SrZr(BO3)2 [R-3] | DD-r²SCANH with spin-orbit coupling | calculated band gap: 8.28 eV
Mn5Ni8Sn3 [R-3m] | DFT-r2SCAN | ΔHf: -0.24 eV/atom
Cu2Al [P-3m1] | DFT-r2SCAN | occupation n_3d per Cu atom: 9.7 | Cu 3d-band center vs. EF (occupied states): -3.79 eV | occupation n_3p per Al atom: 2.8 | Al 3p-band center vs. EF (occupied states): -4.25 eV
rubidium tellurite [P-3] | DFT-r2SCAN | electron effective mass: 1.20 m_e
Ba2ZnO2F2 [I4/mmm] | DFT-r2SCAN (remark: has imaginary modes) | wavenumber of the most imaginary phonon mode: -66 cm⁻¹ | ω_max: 604 cm⁻¹ | zone-center wavenumber νLO of the highest longitudinal mode: 543 cm⁻¹
Na2NiVF7 [Imma] | DFT-HSE06 | magnitude of the largest Ni magnetic moment within atomic spheres: 1.75 μ_B | magnitude of the largest V magnetic moment within atomic spheres: 1.54 μ_B
Ag3WO3F3 [R3] | TM | ΔHf: -1.47 eV/atom
NaCdIrH6 [F-43m], at 7.5 GPa | r²SCAN+SOC | volume: 8.4 Å³ per atom
TeSe [P1] | r²SCAN+rVV10 and r²SCAN | electron–LO-phonon coupling constant αe: 0.146 | electron polaron stabilization energy: 2.1 meV | electron polaron mass: 0.13 m_e | mean longitudinal optical phonon energy: 15 meV
Sc3IrGa3Si2 [P-62m] | DFT-r2SCAN | bare plasma frequency ωpl: 2.94 eV | RMS Fermi velocity: 4.85 ×10⁵ m/s | resistivity–mean free path product (ρλ): 28.9 ×10⁻¹⁶ Ω m² | lowest Drude plasma frequency: 2.87 eV | maximum plasma frequency: 3.06 eV | electrical resistivity times electron mean free path (ρ·λ) for transport along the best axis: 21.9 ×10⁻¹⁶ Ω m²
KIrHCl6 [P1] | r²SCAN+rVV10 | electron effective mass me* at 9° to [11−1]: 1.6 m_e | electron effective mass me* at 7° to [111]: 2.2 m_e | effective electron mass m*e (∥ [1−10]): 32 m_e
Ag2HgBr2I2 [P1], +1.5% biaxial strain in the (010) plane, other dimensions held | GFN1-xTB (tight binding) | energy relative to the unstrained structure: 1.335 meV/atom | average of the two in-plane principal stresses (tension taken as positive): 0.376 GPa
cubic Pd(100) with an orthorhombic SrRuO3(010) overlayer | r²SCAN+rVV10 | work of separation W_sep: 2.42 J m⁻² | shortest distance across the interface: 2.00 Å | work function of the film minus that of the substrate: -0.414 eV
Na3Mg2H7 [I4/mmm] | DFT-r2SCAN | energy offset between the first and second valence bands: 0.01 eV
AgNpO4 [P21/c] | DFT-r2SCAN | energy above the convex hull: 29 meV/atom | E_coh: 5.11 eV/atom | ρ: 7.57 g/cc | formation energy per atom including spin-orbit coupling: -2.061 eV/atom
Zr2Mo3C5 [Cmcm], (0 1 0) facet | DFT-r2SCAN | surface energy per unit area: 2.47 J m⁻²